Calculated properties

According to r2SCAN, cubic NbC has an energy of formation of -0.64 eV/atom. Experimentally, it has a formation enthalpy of -134.9 kJ/mol (298 K).

According to r2SCAN, BaNi2P2 [Fddd] has an interband ε2 (0.5 eV) of 86, an interband ε2 (0.75 eV) of 49, an interband ε2 (1 eV) of 29, an interband ε2 (1.25 eV) of 17, an interband ε2 (1.5 eV) of 13 and an interband ε2 (2 eV) of 5.3.

According to r2SCAN+rVV10, Ag₂CdGeTeS₃ [Cm, #8] has a shear modulus of 15 GPa and a Young's modulus of 41 GPa.

According to r2SCAN+rVV10, TiSi₂ (001) [Fddd] on top of Ga₂AsP (001) [zincblende (100)] (remark: this method failed a lab check: work of separation) has a work of separation of 1.58 J/m².